formula; space group; system; method; remark; Sommerfeld parameter γ [mJ/(mol K²)]; measured
LuCo3B2; P6/mmm; -; PBEsol+DMFT; -; 8.532; Sommerfeld coefficient 12.42 mJ/(mol K²) (specific heat)
TiTa2Mo; Immm; -; PBEsol+DMFT; -; 10.900; -
Cr3Si; Pm-3n; -1.2% biaxial strain in the (001) plane; PBEsol+DMFT; -; 7.740; -
Nb₃AlC; Pm3̄m, #221; -; PBEsol+DMFT; -; 20.925; -
RhPt₈; I4/mmm, #139; -; PBEsol+DMFT; -; 49.770; -
HfVTa₂Ge₂; I4mm, #107; -; PBEsol+DMFT; -; 13.092; -
ZrTiNbAu; P4mm, #99; -; PBEsol+DMFT; -; 10.572; -
Ti₂MnPt₂CoAl₂; C222, #21; ordered variant in P4̄m2; PBEsol+DMFT; -; 22.160; -
FeS2I; C2/m; -; PBEsol+DMFT; -; 14.672; -
Co₇Cu; Fm3̄m, #225; -; PBEsol+DMFT; -; 190.80; -
Ru₂V₂CN₃; Cmmm, #65; same cell size and shape as Ti₂V₂CN₃; PBEsol+DMFT; -; 10.840; -
(010)-oriented NbWPd₂Si₂ surface; P2₁/m, #11; slab thickness = 3.7 Å; PBEsol+DMFT; -; 11.772; -
Mn₂CoN; P6̄m2, #187; -; PBEsol+DMFT; -; 27.980; -
PdCo₂PtIn₂; P3m1, #156; -; PBEsol+DMFT; doubtful: the cells may differ in a second way, such as a distortion that only some of them made, so their differences needn't come from the stated change; 67.56; -
RhAgCu₅Al; Pmm2, #25; -; PBEsol+DMFT; -; 7.888; -
Cu₂NiGeS₄; Fmm2, #42; -; PBEsol+DMFT; -; 27.264; -